Computed values

Crystal, Symmetry, Case, Method, Result
PbSnO3/LaScO3 on LaScO3(001), -, -, a dielectric-dependent hybrid with spin–orbit coupling, valence band offset of the first layer with respect to the second layer 0.662 eV; computed band gap Eg of the first layer 3.004 eV; computed band gap Eg of the second layer 6.168 eV
orthorhombic ScAlN2(010) [wurtzite (10-10)]/cubic TiNiSn(110) stack, -, -, r²SCAN+rVV10 with HSE06 band edges, valence band offset of the film with respect to the substrate -2.02 eV; conduction band offset of the film with respect to the substrate 1.59 eV
Ti3CN2, P4/nmm, "neutral N vacancy (site 2 of 2), 48-atom cell", r2SCAN, mean outward NN displacement Δr around the defect 0.078 Å; displacement d_max of the most displaced host atom 0.086 Å
Ca3 Ga2 Zn9, Immm, -, r2SCAN, Vzz at the Ga nucleus -3.73 ×10²¹ V/m²; EFG asymmetry parameter η at the Ga site 0.44; size of the Ga NMR quadrupolar coupling CQ 15.4 MHz; Ga NQR frequency ν_NQR (highest line) 7.95 MHz